First-principles data

GGA-PBEsol gives CoGe2 (cobalt digermanide) (space group Pnnm) a unit cell volume (Z = 2) of 88.53 Å³ and a volume per atom of 14.76 Å³.
PET-OMat-S (machine-learned potential) gives YNiO3 (yttrium nickelate) (space group Pnma) a volume of the conventional unit cell (20 atoms) of 218.9 Å³.
GGA-PBEsol predicts that wurtzite cadmium selenide (space group P63mc) has a unit-cell volume of 113.0 Å³, a number of atoms in the cell of 4 and a volume per atom of 28.25 Å³.
r²SCAN predicts that WMoRu3Co3 (space group Pm) has a unit-cell volume (Z = 1) of 101.4 Å³.